Simulation summary

At the r²SCAN level, GaCoLa3S7 [P6_3] shows a C_V,m at 50 K of 80 J/(mol K), a C_V,m at 100 K of 175 J/(mol K), a C_V,m at 200 K of 253 J/(mol K), a C_V,m at 298 K of 277 J/(mol K), a C_V,m at 600 K of 293 J/(mol K) and a C_V,m at 1000 K of 298 J/(mol K).